Simulation summary

Calculations on LiSbSe2 [C2/c] with r2SCAN+rVV10 yield a density ρ of 5.06 g/cm³, a decomposition energy ΔEd (compound minus competing phases) of -3 meV atom⁻¹, a cohesion energy of 3.17 eV per atom and a Fermi-level density of states of 0.02 per eV per atom.
Calculations on IrCuAu2Be2 [P4/mmm] with r²SCAN yield a density ρ of 14.49 g/cm³, a cohesion energy of 4.55 eV per atom and a Fermi-level density of states of 0.22 per eV per atom.
With r²SCAN, we obtain for MgTiNbB6 [P-6m2] a density ρ of 4.72 g/cm³, a cohesion energy of 6.26 eV per atom and a Fermi-level density of states of 0.22 per eV per atom.
Calculations on ZnRh2Gd [Fm-3m] with PBE yield a density ρ of 10.40 g/cm³, a decomposition energy ΔEd (compound minus competing phases) of 44 meV atom⁻¹, a cohesion energy of 4.64 eV per atom and a Fermi-level density of states of 0.53 per eV per atom.
Calculations on CdTlBr3 [Pnma] with r2SCAN+rVV10 yield a density ρ of 6.28 g/cm³, a decomposition energy ΔEd (compound minus competing phases) of -16 meV atom⁻¹ and a cohesion energy of 2.66 eV per atom.
Calculations on BaNi3As3 [Pm-3] with r²SCAN yield a density ρ of 6.62 g/cm³, a decomposition energy ΔEd (compound minus competing phases) of 39 meV atom⁻¹, a cohesion energy of 4.10 eV per atom and a Fermi-level density of states of 0.84 per eV per atom.
Calculations on hcp Ba [P63/mmc] with PBEsol yield a density ρ of 3.939 g/cm³, an average nearest-neighbor distance ⟨dNN⟩ of 4.340 Å, a unit-cell edge length a of 4.344 Å, a lattice parameter c of 7.085 Å and a d_min(Ba–any atom) of 4.340 Å. In experiments on Ba (bcc, Im-3m), the density is 3.62 g/cm³ (293 K).
With r2SCAN+U+rVV10, we obtain for Rb3CrF6 [Fm-3m] a density ρ of 3.89 g/cm³ and a decomposition energy ΔEd (compound minus competing phases) of 14 meV atom⁻¹.